Simulation summary

Compound & Symmetry & Case & Method & Result \\
\hline
V$_4$MnFe$_3$ & P4/mmm & - & r²SCAN+DMFT at 600 K with a fixed double counting, paramagnetic & paramagnetic DMFT band gap 0.0 eV; largest unscreened (instantaneous) local moment along one axis within DMFT 2.62 Bohr magnetons; largest long-lived local moment of the paramagnet along a single axis from dynamical mean-field theory 2.34 Bohr magnetons \\
Fe$_5$Co$_4$Al & P4/mmm & double counting: fixed, kelvin: 600 & r²SCAN+DMFT at 600 K with a fixed double counting, paramagnetic & paramagnetic DMFT band gap 0.0 eV; largest long-lived local moment of the paramagnet along a single axis from dynamical mean-field theory 2.42 Bohr magnetons; largest unscreened (instantaneous) local moment along one axis within DMFT 2.68 Bohr magnetons \\
LuMnCoSi2 & P4/nmm & double counting: fixed, bands: pbesol, kelvin: 600 & PBEsol+DMFT at 600 K with a fixed double counting, paramagnetic & paramagnetic DMFT band gap 0.0 eV; long-time μ$_{loc}$ (DMFT) 1.94 Bohr magnetons; instantaneous local moment from dynamical mean-field theory 2.62 Bohr magnetons \\
W$_3$Mo$_4$Co & Im$\bar{3}$m & - & PBEsol+DMFT at 600 K with a fixed double counting, paramagnetic & paramagnetic DMFT band gap 0.0 eV; ratio of the DMFT effective mass to the band mass 1.72; DMFT Sommerfeld coefficient per mole of formula units 37.6 mJ/(mol K²); largest unscreened (instantaneous) local moment along one axis within DMFT 1.74 Bohr magnetons; largest long-lived local moment of the paramagnet along a single axis from dynamical mean-field theory 0.96 Bohr magnetons \\
V$_3$Te$_2$ & I4/mmm & - & PBEsol+DMFT at 600 K with a fixed double counting, paramagnetic & paramagnetic DMFT band gap 0.0 eV; ratio of the DMFT effective mass to the band mass 1.47; DMFT Sommerfeld coefficient per mole of formula units 17.4 mJ/(mol K²); largest unscreened (instantaneous) local moment along one axis within DMFT 2.06 Bohr magnetons; largest long-lived local moment of the paramagnet along a single axis from dynamical mean-field theory 0.51 Bohr magnetons \\
Ti$_4$NiBi$_2$ & I4/mcm & - & r²SCAN+DMFT at 600 K with a fixed double counting, paramagnetic & paramagnetic DMFT band gap 0.0 eV; ratio of the DMFT effective mass to the band mass 1.34; DMFT Sommerfeld coefficient per mole of formula units 23.4 mJ/(mol K²); largest unscreened (instantaneous) local moment along one axis within DMFT 1.64 Bohr magnetons; largest long-lived local moment of the paramagnet along a single axis from dynamical mean-field theory 0.26 Bohr magnetons \\
CoZn & P4/mmm & double counting: fixed, bands: pbesol, kelvin: 600 & PBEsol+DMFT at 600 K with a fixed double counting, paramagnetic & paramagnetic DMFT band gap 0.0 eV; ratio of the DMFT effective mass to the band mass 2.60; DMFT Sommerfeld coefficient per mole of formula units 19.7 mJ/(mol K²); largest long-lived local moment of the paramagnet along a single axis from dynamical mean-field theory 0.80 Bohr magnetons; largest unscreened (instantaneous) local moment along one axis within DMFT 1.50 Bohr magnetons \\
Ga$_3$TiS$_6$ & P$\bar{3}$1m & double counting: fixed, bands: pbesol, kelvin: 600 & PBEsol+DMFT at 600 K with a fixed double counting, paramagnetic & paramagnetic DMFT band gap 0.0 eV; ratio of the DMFT effective mass to the band mass 2.11; DMFT Sommerfeld coefficient per mole of formula units 30.4 mJ/(mol K²); largest long-lived local moment of the paramagnet along a single axis from dynamical mean-field theory 0.70 Bohr magnetons; largest unscreened (instantaneous) local moment along one axis within DMFT 1.55 Bohr magnetons \\
ScMn$_4$Ga$_8$ & I4/mmm & double counting: fixed, bands: pbesol, kelvin: 600 & PBEsol+DMFT at 600 K with a fixed double counting, paramagnetic & paramagnetic DMFT band gap 0.0 eV; largest long-lived local moment of the paramagnet along a single axis from dynamical mean-field theory 2.05 Bohr magnetons; largest unscreened (instantaneous) local moment along one axis within DMFT 2.70 Bohr magnetons \\
Li$_2$Fe$_3$N$_3$ & Cm & double counting: fixed, bands: pbesol, kelvin: 600 & PBEsol+DMFT at 600 K with a fixed double counting, paramagnetic & paramagnetic DMFT band gap 0.0 eV; largest long-lived local moment of the paramagnet along a single axis from dynamical mean-field theory 2.69 Bohr magnetons; largest unscreened (instantaneous) local moment along one axis within DMFT 2.98 Bohr magnetons \\
Ca$_2$MnPt$_2$ & Immm & - & PBEsol+DMFT at 600 K with a fixed double counting, paramagnetic & paramagnetic DMFT band gap 0.0 eV; largest unscreened (instantaneous) local moment along one axis within DMFT 3.95 Bohr magnetons; largest long-lived local moment of the paramagnet along a single axis from dynamical mean-field theory 3.86 Bohr magnetons \\
HfTi$_7$MnB$_{18}$ & P6mm & - & r²SCAN+DMFT at 600 K with a fixed double counting, paramagnetic & paramagnetic DMFT band gap 0.0 eV; instantaneous local moment from dynamical mean-field theory 2.61 Bohr magnetons; long-time μ$_{loc}$ (DMFT) 1.97 Bohr magnetons \\